r²SCAN gives Ti2Rh (I4/mmm) a volume of the conventional unit cell (6 atoms) of 91.20 Å³. GGA-PBEsol predicts that beta-BiAgSe2 has a volume of the conventional unit cell (hexagonal axes) of 285.0 Å³ and a number of formula units Z of 3. r²SCAN predicts that Pb2AlNi5 (I4/mmm, No. 139) has a volume of the conventional unit cell of 257.6 Å³ and a number of formula units Z of 2. GGA-PBEsol gives full-Heusler HfNi2Sn (Fm-3m) a volume of the conventional unit cell (16 atoms) of 238.3 Å³ and a volume per atom of 14.89 Å³. DFT-LDA predicts that SnB2TiS6 (R-3, No. 148) has a volume of the conventional unit cell (hexagonal axes) of 563.7 Å³, a number of formula units Z of 3 and a volume per atom of 18.79 Å³. r2SCAN+rVV10 predicts that ZnCu2GeTe2Se2 (C2, No. 5) has a volume of the conventional unit cell (Z = 2) of 384.2 Å³ and a volume per atom of 24.01 Å³. GGA-PBEsol predicts that InCuNi (P3m1, No. 156) has a volume of the conventional unit cell of 82.81 Å³ and a number of atoms in the cell of 6. PET-MAD-S 1.6 (machine-learned potential) predicts that ordered PbSn0.5Si0.5Sb2 (I-4, No. 82) has a volume of the conventional unit cell of 448.7 Å³ and a number of atoms in the cell of 16. HSE predicts that BaRbAs (P6_3/mmc, No. 194) has a volume of the conventional unit cell (Z = 2) of 209.5 Å³ and a volume per atom of 34.91 Å³. r2SCAN+rVV10 gives MgGeTe2 (R-3m, No. 166) a volume of the conventional unit cell (hexagonal axes, Z = 3) of 317.4 Å³ and a volume per atom of 26.45 Å³. PET-OMAD-S (machine-learned potential) gives ZnSiN2 (R3m, No. 160) a volume of the conventional unit cell (hexagonal axes) of 125.6 Å³ and a number of formula units Z of 3. PET-OMat-S (machine-learned potential) gives ordered BaZr0.5Ti0.5O3 (P4/mmm, No. 123) a volume of the conventional unit cell (10 atoms) of 142.0 Å³. r2SCAN+U gives MnSrBaO4 (I4mm, No. 107) a volume of the conventional unit cell of 192.8 Å³ and a number of atoms in the cell of 14. GGA-PBE gives Y3LuAl2O9 (P31m) a volume of the conventional unit cell of 193.5 Å³, a number of atoms in the cell of 15 and a volume per atom of 12.90 Å³. PET-OMAD-S (machine-learned potential) gives Cd2SnRb2Te4 (C2/m, No. 12) a volume of the conventional unit cell (Z = 2) of 632.6 Å³. GGA-PBEsol gives Ti5W4 (I4/mmm) a volume of the conventional unit cell (Z = 2) of 286.1 Å³.